* monoclinic C<sub>2</sub>N<sub>4</sub>O<sub>4</sub>S<sub>3</sub> [C2/c], 1.5 GPa: HSE06+D3(BJ) (remark: doubtful: the k-points may have missed a band edge, or a crossing of bands) electron effective mass m* 2.95 m_e
* amorphous Ti<sub>0.86</sub>Ta<sub>0.14</sub>O<sub>2.07</sub>: r2SCAN+rVV10 (remark: a learned potential made the glass; this method failed its lab check; its conductivities tend to be low) κ<sub>AF</sub> at 100 K 0.476 W m-1 K-1, κ<sub>AF</sub> at 150 K 0.708 W m-1 K-1, κ<sub>AF</sub> at 200 K 0.878 W m-1 K-1, κ<sub>AF</sub> at 250 K 1.00 W m-1 K-1, κ<sub>AF</sub> at 400 K 1.20 W m-1 K-1, κ<sub>AF</sub> at 500 K 1.27 W m-1 K-1
* orthorhombic GaCuNi [Amm2]: DFT (PBEsol) lowest zone-centre optic mode frequency (negative when imaginary) 76.09 cm-1
* orthorhombic GeSiO<sub>4</sub> [Cmmm], 9 GPa: r2SCAN meta-GGA lowest zone-centre optic mode frequency (negative when imaginary) 183.3 cm-1, average κ<sub>L</sub> at 300 K 69.42 W m-1 K-1, isotropic average of the lattice thermal conductivity tensor at 300 K in the absence of isotopic disorder 73.78 W m-1 K-1